Calculated properties

Fe2WCSn (P4/mmm), -1% biaxial strain in the (001) plane by HISS => computed band gap 0.00 eV
amorphous B–C–H (5 at.% B, 80 at.% C and 15 at.% H, ρ = 1.950 g/cm³) by r²SCAN+rVV10 (remark: a learned potential made the glass) => harmonic heat capacity (500 K) 1.41 J/(g K), harmonic heat capacity (600 K) 1.60 J/(g K)
hexagonal Mn3Sn (P63/mmc), at 300 K by r2SCAN => cubic forces at classical thermal displacements percent of harmonic 18, four phonon percent of heat carrying phonons scattering 11, tunnelling percent of conductivity 4
MgIrLi2 (F-43m) by RPA@r²SCAN (remark: doubtful: it includes the strain energy of another functional's geometry) => formation energy -0.12 eV per atom
Y2Rh2In (C2/c) by r2SCAN => formation energy -0.83 eV per atom
Na2CuAuO4 (P2/m) by r²SCAN+U => volume 12.5 Å³ per atom
TiMo3Ga2C2(11-20) surface (P3m1), 6.1-Å-thick slab by r2SCAN => density of states within about 0.2 eV of the Fermi level 0.708 states/eV per atom
Ba4P2O (Cmce) by r²SCAN+rVV10 => density 4.73 g/cm³, energy above competing phases -14 meV/atom, cohesive energy 4.41 eV/atom
SrAsPN4 (Cc) by PBEsol (remark: without LO-TO splitting) => highest zone-center phonon 1017 cm⁻¹
CdIn2SiAs4 (I-42m) by r2SCAN => band edge's slope at 300 K (conduction edge at a fixed lattice) -0.07 meV/K, band edge's zero point shift (conduction edge at a fixed lattice) -11 meV, band edge's shift at 300 K (conduction edge at a fixed lattice) -26 meV
SrAgAuZn2 (Imm2) by r2SCAN => shear modulus 16.0 GPa, Young's modulus 44.3 GPa, Poisson ratio 0.39, density 8.12 g/cm³, hydrostatic bulk modulus 63.0 GPa, universal anisotropy index 0.35
NiFe2Se4 (Cm) by r2SCAN => magnetic moment 0.25 μB per atom
Y6P2NS3 (C2/m) by r2SCAN => interband ε2 (0.5 eV) 56, interband ε2 (0.75 eV) 18, interband ε2 (1 eV) 10, interband ε2 (1.25 eV) 6.3, interband ε2 (1.5 eV) 3.5, interband ε2 (2 eV) 1.6
CdSnAs2 (P-4m2) by HSE06 => computed band gap 0.00 eV; vs experiment: CdSnAs2 (chalcopyrite, I-42d): band gap 0.26 eV
m-HfO2 by derived from a search for surface states (r²SCAN) => share of the crystal's semilocal gap that the face keeps 91 %
MgHg3Se4 (C2/m) by r2SCAN => formation energy -0.43 eV per atom